Simulation summary

Calculations on CsRbSrCaAs2 (space group Pmm2) with r2SCAN+D3(BJ) (remark: doubtful: it includes the strain energy of another functional's geometry) yield a mixing energy relative to Rb2SrCaAs2 and Cs2SrCaAs2 in the P-4m2 structure of 3.628 meV/atom.